DFT results

crystal  symmetry  theory  result
Cu2Ba3P4  C2/m  HSE06  conventional cell volume 417.4 Å³; number of formula units Z 2
VMnNa2Se4  P2/m  r2SCAN  unit cell volume 169.4 Å³; number of atoms in the cell 8
In2FeS4  Fd-3m  r2SCAN  volume of the conventional unit cell (56 atoms) 1205 Å³
Ga2Mn3MoC2  P3m1  r2SCAN  unit cell volume 94.56 Å³; number of atoms in the cell 8